DFT results

Fm-3m HoTe(100) on Pm-3m Na3OCl(100) | r2SCAN+rVV10 (remark: this method failed a lab check: work of separation) | work of separation per unit area 1.81 J m⁻²
C9H10N2O5 (space group P-1) | r2SCAN+rVV10 | Bader partial charge averaged over C sites 0.66 e | Bader partial charge averaged over H sites 0.29 e | Bader partial charge averaged over O sites -1.24 e | Bader partial charge averaged over N sites -1.31 e